## Cu3Se2Cl2 (P2/m)
r2SCAN meta-GGA results
formation energy from the elements: -0.41 eV per atom

## In2AlGaTeSe3 (Cm)
HSE06 hybrid DFT results
formation energy from the elements: -0.60 eV per atom

## Ta4Ga3Al (Pmm2)
optB86b-vdW results
remark: doubtful: it includes the strain energy of another functional's geometry
formation energy from the elements: -0.20 eV per atom

## Ir2Mo3O12 (P213, #198)
r²SCAN+U results
formation energy from the elements: -1.56 eV per atom